First-principles data

[DFT (r2SCAN)] Ga2Zr2Sc [#127]: real part of the dielectric function at 633 nm = -2.8, ε″(633 nm) = 14
[r2SCAN+U+rVV10] MnNaK2Cl6 [#87]: closest Mn–Cl contact distance = 2.30 Å, closest Na–Cl contact distance = 2.69 Å, closest K–Cl contact distance = 3.21 Å
[DFT (r2SCAN)] zirconium oxysulfide (ZrOS) [#198] (remark: signs depend on the cell's orientation): ionic part of the EO coefficient r41 = -1.06 pm/V
[r2SCAN+rVV10 shifted to the HSE06 gap] Ag2ErDyTe4 [#35] (remark: 4f levels left out): computed absorption edge offset above Eg = 0.51 eV, absorption threshold for vertical transitions at α = 10 μm⁻¹ = 2.54 eV, α at 589 nm (direct transitions only) = 2.8 per μm, limiting efficiency of a 0.5-micrometre-thick solar cell based on the direct absorption spectrum = 19.4 %